compound	symmetry	system	functional	number of unpaired electrons in the +1 charge state	number of unpaired electrons in the 0 charge state	number of unpaired electrons in the -1 charge state
Se6Sn2Te	C2/m	Sb replacing Sn	r2SCAN+rVV10 with HSE06 band edges	0.00	1	0.00